Calculations on Zr2NiAu3Al2 (space group P3m1) with r²SCAN yield a Re εr at 633 nm wavelength of 11 and an imaginary part of the dielectric function at 633 nm of 18. Calculations on Ge23Se47Te30 glass with r²SCAN with HSE06's shift (remark: a learned potential made the glass) yield a refractive index n at λ = 1550 nm of 2.910. Calculations on the Hf_In-Va_In associate in bixbyite In2O3 with HSE (remark: the host may rearrange around Hf_In–v_In(+1)) yield an Eb (Hf_In⁺¹ + Va_In⁰ -> (Hf_In-Va_In)⁺¹, > 0 is attractive) of 0.53 eV. Calculations on C5H5NO3S (space group P2_1/c) with r²SCAN+rVV10 yield an occupation n_2p per N atom of 3.5, a centroid of the occupied N 2p PDOS (E_VBM = 0) of -6.61 eV, an occupation n_3p per S atom of 1.6 and a centroid of the occupied S 3p PDOS (E_VBM = 0) of -6.39 eV. Calculations on Ni2Se2BrCl (space group Pmm2) with r²SCAN+rVV10 yield a net magnetization of 0.0 μ_B/atom. Calculations on CaCu6Al5 (space group Fddd) with r²SCAN yield a density of states at the Fermi level of 0.22 per eV per atom. Calculations on Li3Ni5OF11 (space group P1) with r²SCAN+U yield a volume per atom of 10 Å^3/atom. Calculations on Sr3Ca7 (space group C2/m) with r²SCAN yield a C44 of 13.5 GPa, a C55 of 4.4 GPa, a C66 of 12.7 GPa, a C15 of 3.6 GPa, a C25 of 0.1 GPa and a C35 of -4.0 GPa. Calculations on neutral Va_Sc in ScB12 (space group Fm-3m) (under scandium-rich conditions) with r²SCAN yield a formation energy without structural relaxation of 5.87 eV and a change in total magnetic moment of 0.0 μ_B. Calculations on CoAl2 (space group Fm-3m) (constrained to the PtAl2 lattice) with LDA (remark: without LO-TO splitting) yield a highest-frequency Γ mode without LO–TO splitting of 255 cm-1. With r²SCAN, we obtain for La2Si3O9 (space group P6_3/m) an occupation n_5d per La atom of 1.0, a centroid of the occupied La 5d PDOS (E_VBM = 0) of -2.56 eV, an occupation n_4f per La atom of 0.2, a centroid of the occupied La 4f PDOS (E_VBM = 0) of -1.55 eV, an occupation n_3p per Si atom of 0.9 and a centroid of the occupied Si 3p PDOS (E_VBM = 0) of -4.07 eV. Calculations on GaIn2B2As5 (space group Cm) with HSE yield a formation energy per atom of 0.0 eV atom⁻¹. With r²SCAN, we obtain for Ca5Rh2 (space group C2/c) a C44 of 25.1 GPa, a C55 of 25.1 GPa, a C66 of 17.5 GPa, a C15 of 0.4 GPa, a C25 of -3.3 GPa and a C35 of -2.5 GPa. Calculations on the (10-10) surface of UAu2 (space group P6/mmm) (12.4 Å film) with GAM (remark: not the ground state; doubtful: it includes the strain energy of another functional's geometry) yield a surface formation energy of 0.7 J m⁻². Calculations on Si0.6Sr0.24Ca0.16O1.6 glass with r²SCAN+rVV10 (remark: a learned potential made the glass) yield an isochoric specific heat capacity from harmonic phonons at 100 K of 0.265 J g⁻¹ K⁻¹, an isochoric specific heat capacity from harmonic phonons at 150 K of 0.388 J g⁻¹ K⁻¹, an isochoric specific heat capacity from harmonic phonons at 200 K of 0.484 J g⁻¹ K⁻¹, an isochoric specific heat capacity from harmonic phonons at 250 K of 0.560 J g⁻¹ K⁻¹, an isochoric specific heat capacity from harmonic phonons at 300 K of 0.621 J g⁻¹ K⁻¹ and an isochoric specific heat capacity from harmonic phonons at 400 K of 0.711 J g⁻¹ K⁻¹. Calculations on neutral Va_O in eta-carbide-type Ti4Ni2O (under oxygen-rich conditions) with r²SCAN yield a formation energy without structural relaxation of 6.35 eV and a change in total magnetic moment of 0.0 μ_B. Calculations on Au7Zn (space group Fm-3m) with r²SCAN yield an occupation n_5d per Au atom of 9.8, a mean energy of the filled gold 5d states measured from the Fermi level of -4.51 eV, an occupation n_3d per Zn atom of 10 and a mean energy of the filled zinc 3d states measured from the Fermi level of -7.73 eV. Calculations on BeGeN2 (space group I-42d) with AM05 (remark: doubtful) yield a me* of 0.38 m0. With HSE, we obtain for F on O's site next to Si on Zn's site in wurtzite ZnO (space group P63mc) an Eb (p-type limit, EF = Ev, > 0 is attractive) of -1.40 eV, an Eb (EF = Ev + Eg/2, > 0 is attractive) of -1.40 eV, an Eb (n-type limit, EF = Ec, > 0 is attractive) of -1.40 eV and an Eb (neutral pair from neutral constituents, > 0 is attractive) of -1.40 eV. With EAM (force field), we obtain for WFe2Ni (space group P4/mmm) (2.5 GPa) (remark: doubtful: it relaxed to a cell whose proportions differ from the given one's by over 8%) a lowest zone-center optical phonon frequency (negative if imaginary) of 110.0 cm-1. Calculations on Bi2TeS5 (space group Cmcm) with HSE yield a theoretical E_gap of 0.7 eV. With SevenNet-l3i5 (machine-learned potential), we obtain for Mg3Ag2P2Se (space group P4/mmm) a formation energy per atom of -0.5 eV atom⁻¹. Calculations on Ti5Si2As (space group I4/mcm) with r²SCAN yield an average net Bader charge per Ti atom of 1.05 e, an average net Bader charge per Si atom of -1.70 e and an average net Bader charge per As atom of -1.85 e. With r²SCAN, we obtain for a neutral Se-on-Mg antisite (site 1 of 3) in Mg3S2Se (space group Cc) (48-atom cell, from the pure elements) a formation energy of 5.0 eV. With rVV10, we obtain for a two-dimensional crystal of Sb6SeTe8 (space group C2/m) (1-layer) a cleaving energy of 0.4 J m⁻². With r²SCAN on a learned potential's paths, we obtain for O vacancy migration in Ca3Ga2O6 (space group I4/mmm) (ion charge: -2, path: the easiest) a migration energy of 0.48 eV. Calculations on LaNiTeO6 (space group C2) with r²SCAN+U yield an average La vibrational frequency ωav of 118 cm-1, an average Ni vibrational frequency ωav of 302 cm-1, an average Te vibrational frequency ωav of 252 cm-1 and an average O vibrational frequency ωav of 445 cm-1. With r²SCAN, we obtain for AgGa3 (space group P4/mmm) a formation energy per atom of 0.1 eV atom⁻¹. Calculations on YInSe2 (space group R-3m) with r²SCAN+rVV10 yield a theoretical smallest valence-to-conduction band separation at the same k-point of 1.85 eV. With HSE06+BSE, we obtain for SrLuF5 (space group Immm) (constrained to the SrScF5 lattice) (remark: doubtful) a binding energy of the lowest zero-momentum exciton of 3.431 eV, a lowest optically allowed excitonic transition energy of 5.261 eV and a refractive index n at 589 nm with electron-hole interaction of 1.465. With r²SCAN, we obtain for Rb2CdSnO4 (space group I-4) a formation energy per atom of -1.6 eV atom⁻¹. Calculations on I41md TaP(001) on Pnma GeSe(100) with r²SCAN+rVV10 with HSE06 band edges (remark: this method failed a lab check: a barrier's change between two metals on one substrate) yield a Schottky barrier height for electrons of 0.10 eV and a Schottky barrier height for holes of 1.23 eV.